Simulation summary

When monoclinic BaSnS2 [P2_1/c] (geometry: r2SCAN-rVV10) is calculated with G₀W₀@r2SCAN, the computed bandgap energy is 2.80 eV. In experiments on BaSnS2 (P21/c), the band gap is 2.4 eV (monoclinic). When monoclinic NaFe(SeO4)2 [C2/m] is calculated with r2SCAN+U, the frequency of the highest phonon mode is 991 cm⁻¹, the ωLO,max at Γ is 991 cm⁻¹, the average phonon wavenumber is 388 cm⁻¹, the Debye temperature from the first moment of the phonon density of states is 744 K, the largest gap in the phonon spectrum is 247 cm⁻¹ and the zero-point energy correction is 72.1 meV/atom. When K2NaSc3Se6 [Cm] is calculated with PBEsol, the mean high-frequency relative permittivity is 6.926 and the mean long-wavelength refractive index is 2.632. We ran r²SCAN on gamma-cadmium(II) hydroxide and found that its ΔE(VB1–VB2) is 0.00 eV. When rhombohedral CeMn2SnO6 [R3] is calculated with r2SCAN+U shifted to the HSE06 gap, the computed absorption onset relative to the band gap is 0.15 eV, the direct optical absorption onset E_onset at 10 μm⁻¹ is 2.70 eV, the optical absorption coefficient for vertical transitions at a wavelength of 589 nm is 0.00 per μm and the ideal solar cell efficiency for a 0.5 μm thick absorber with direct absorption only is 10.3 %. When Ag2ZnGeS4 [Pmn21] is calculated with DD-RSH-CAM with spin-orbit coupling, the computed bandgap energy is 2.38 eV. As measured, Ag2ZnGeS4 (tetragonal, I-42m) has a band gap of 2.5 eV. When AuZn15 [P-6m2] is calculated with r²SCAN, the E_f is -0.04 eV/atom. We ran r²SCAN on Gd2RuB6 [Pbam] and found that its boron 2p occupation number per atom is 2.4 and its occupied B 2p band centre relative to EF is -4.16 eV. When hexagonal ScNb3O6 [P6_322] is calculated with r2SCAN0, the net magnetization is 0.00 μB per atom. We ran PBEsol on vanadium on the Mo site in Cr3Si-type Mo3Pt (site fraction 1/24) and found that its density of electronic states g(E) within roughly 0.4 eV on either side of the Fermi level is 1.000 states/eV per atom. When tetragonal ordered Cd0.25Zn0.75Se [P-4m2] (-0.75% biaxial strain parallel to (110)) is calculated with PBEsol+U, the strain energy is 0.593 meV/atom and the avg. in-plane stress (+ = tension) is -0.532 GPa. We ran PBEsol on rhombohedral Y2GeS [R-3m] and found that its cell volume per atom is 22.5 Å³/atom. When Li3AgCl4 [Pmn21] is calculated with r²SCAN, the convex hull distance ΔE_hull is 12 meV/atom, the cohesive energy Ec is 3.30 eV/atom and the ρ_calc is 2.57 g cm⁻³. When orthorhombic ordered In0.5Ga0.5 [Cmmm] is calculated with PBEsol, the cell volume per atom is 21.7 Å³/atom. When K on CdSe(000-1) is calculated with r2SCAN with HSE06 band edges (remark: this method failed a lab check: a barrier's change between two contacts on one III–V crystal; this method failed a lab check: a barrier's change between two nitrides or other such compounds on Si or Ge), the barrier height ΦBn is -0.40 eV and the barrier height ΦBp is 1.81 eV. When YMnRh2 [Fm-3m] is calculated with r²SCAN, the site-projected magnetic moment of Y is -0.09 μ_B, the site-projected magnetic moment of Mn is 4.13 μ_B and the site-projected magnetic moment of Rh is 0.40 μ_B. We ran r²SCAN on ZrTa2Co9 [R-3m] and found that its Zr 4d projected DOS at the Fermi level (states/eV per Zr atom) is 0.74, its Ta 5d projected DOS at the Fermi level (states/eV per Ta atom) is 1.03 and its Co 3d projected DOS at the Fermi level (states/eV per Co atom) is 1.10. When tetragonal Hf8Pd3In [P4/mmm] is calculated with r²SCAN, the bulk modulus B is 132 GPa. We ran r2SCAN+U on monoclinic CaLaMo2O6 [Pm] and found that its convex hull distance ΔE_hull is 9 meV/atom and its ρ_calc is 6.06 g cm⁻³. When MoCu3Al2 [P4/mmm] is calculated with HSE06, the softest optical mode frequency at q = 0 (negative if unstable) is 112.5 cm⁻¹. We ran r2SCAN + SOC on hole transport in monoclinic SrZrSi2O7 [P2_1/c] (remark: The holes are so heavy that they may hop rather than move in bands, which the calculation assumes) and found that its maximum PF/τ at 300 K is 4.8 ×10¹⁰ W/(m K² s). We ran r2SCAN + SOC on beta-Ag2Te [P21/c] (remark: The undoped crystal's own electrons and holes change the coefficient by 10 μV/K or more up to 10²⁰ per cm³ at 300 K, up to 10²⁰ at 600 K and up to 10²⁰ at 900 K, and the second set's often at heavier doping and lower temperature too. Those values hang on the overlap, and on giving electrons and holes the same relaxation time. r2SCAN can close a real gap. HSE06 gives these bands a gap of 0.03 eV) and found that its undoped electrical conductivity over relaxation time along the third principal axis at 300 K is 1.9 ×10¹⁸ per Ω m s, its undoped electrical conductivity over relaxation time along the third principal axis at 600 K is 3.8 ×10¹⁸ per Ω m s and its undoped electrical conductivity over relaxation time along the third principal axis at 900 K is 6.0 ×10¹⁸ per Ω m s. We ran r2SCAN+rVV10 on cubic Cu(100) on orthorhombic SrZrO3(010) (remark: this method failed a lab check: work of separation) and found that its work of separation is 1.33 J/m^2. We ran r2SCAN+rVV10 on trigonal HgBi2 [P-3m1] and found that its computed bandgap energy is 0.00 eV.